monoclinic InPO$_{4}$·2H$_{2}$O
functional: DFT (r2SCAN)
unit cell volume (48 atoms): 494.4 Å³

CsTe in Pbam, orthorhombic
functional: DFT-LDA
unit cell volume (8 atoms): 319.2 Å³

Mg5B2 in Pmmm
functional: DFT (r2SCAN)
unit cell volume: 233.4 Å³
number of formula units Z: 2
volume per atom: 16.67 Å³

SnAg$_{7}$ in P$\bar{6}$m2, hexagonal
functional: r2SCAN+rVV10
unit cell volume (Z = 1): 141.0 Å³

ZnCd$_{2}$Mg$_{3}$Te$_{6}$ in P$\bar{4}$m2, tetragonal
functional: DFT (PBEsol)
unit cell volume: 390.4 Å³
number of atoms in the cell: 12

SnGeSi in Imm2, orthorhombic
functional: DFT (PBEsol)
unit cell volume: 303.0 Å³
number of atoms in the cell: 12

PdKLiH$_{2}$ in I4mm, tetragonal
functional: DFT (PBEsol)
unit cell volume (10 atoms): 157.3 Å³

V$_{4}$C$_{2}$PS in P$\bar{6}$m2, hexagonal
functional: r2SCAN+SOC
unit cell volume: 88.92 Å³
number of formula units Z: 1

Li3RhH4 in Cmcm
functional: DFT (r2SCAN)
unit cell volume (32 atoms): 292.8 Å³

beta′-AlNi$_{2}$Ti
functional: optB88-vdW
unit cell volume: 203.6 Å³
number of formula units Z: 4

In$_{4}$Ag in I4/m, tetragonal
functional: DFT (r2SCAN)
unit cell volume (10 atoms): 239.4 Å³

α-iron(II) sulphate in Cmcm, orthorhombic
functional: hybrid DFT (HSE06)
unit cell volume: 283.0 Å³
number of formula units Z: 4
volume per atom: 11.79 Å³

BiSb$_{3}$Se$_{6}$ in Pm, monoclinic
functional: DFT-LDA
unit cell volume (10 atoms): 259.4 Å³

SnNiCaN$_{2}$ in Pm, monoclinic
functional: DFT (r2SCAN)
unit cell volume: 1013 Å³
number of formula units Z: 16

MnPbO$_{2}$ in R$\bar{3}$m, rhombohedral
functional: DFT (PBE)
unit cell volume (hexagonal axes): 168.9 Å³
number of atoms in the cell: 12

Zn$_{3}$Hg$_{2}$S$_{4}$Se in I$\bar{4}$m2, tetragonal
functional: PET-OMat-S (machine-learned potential)
unit cell volume: 468.2 Å³
number of formula units Z: 2
volume per atom: 23.41 Å³

AuLaSb$_{2}$ in P4/nmm, tetragonal
functional: DFT (r2SCAN)
unit cell volume (Z = 2): 212.1 Å³

Pt$_{2}$Si (diplatinum silicide) in Fm$\bar{3}$m, cubic
functional: DFT (r2SCAN)
unit cell volume: 184.8 Å³
number of atoms in the cell: 12
volume per atom: 15.40 Å³

TaOsMg$_{2}$K$_{4}$O$_{6}$F$_{6}$ in I4/mmm, tetragonal
functional: r2SCAN+rVV10
unit cell volume (120 atoms): 1481 Å³
volume per atom: 12.34 Å³

GeSi2 in C2/m
functional: DFT (PBEsol)
unit cell volume (Z = 8): 500.8 Å³
volume per atom: 20.87 Å³

PbHgTe2 in P4/mmm
functional: DFT (r2SCAN)
unit cell volume: 251.9 Å³
number of formula units Z: 2

IrMnP in Pnma, orthorhombic
functional: DFT (r2SCAN)
unit cell volume (Z = 4): 164.8 Å³

NiRh$_{2}$YB in P4/mmm, tetragonal
functional: DFT (r2SCAN)
unit cell volume: 69.41 Å³
number of formula units Z: 1

MoFe$_{5}$Li$_{4}$O$_{10}$ in P$\bar{1}$, triclinic
functional: r2SCAN+U
unit cell volume (Z = 2): 378.0 Å³

Zr$_{3}$HfO$_{8}$ in P1, triclinic
functional: MACE-MPA-0 (machine-learned potential)
unit cell volume (12 atoms): 146.1 Å³

Cd$_{6}$MgS$_{3}$Se$_{4}$ in R3m, rhombohedral
functional: DFT (PBEsol)
unit cell volume (hexagonal axes): 879.0 Å³
number of formula units Z: 3

CoW$_{3}$B$_{3}$ in Cmcm, orthorhombic
functional: DFT (PBE)
unit cell volume (Z = 4): 290.9 Å³
volume per atom: 10.39 Å³

Rh$_{4}$MnNb$_{3}$ in Pmma, orthorhombic
functional: DFT (r2SCAN)
unit cell volume (Z = 2): 243.8 Å³

Li6MgO4 in P63mc
functional: DFT (PBE)
unit cell volume: 205.0 Å³
number of atoms in the cell: 22

Zn$_{4}$MgO$_{5}$ in C2/m, monoclinic
functional: DFT (r2SCAN)
unit cell volume (20 atoms): 192.7 Å³
volume per atom: 9.635 Å³

Mo$_{5}$Ta$_{2}$Nb in I4/mmm, tetragonal
functional: DFT (PBEsol)
unit cell volume: 257.3 Å³
number of formula units Z: 2
volume per atom: 16.08 Å³

PtAu5Cu6 in Immm
functional: DFT (r2SCAN)
unit cell volume (24 atoms): 343.4 Å³
volume per atom: 14.31 Å³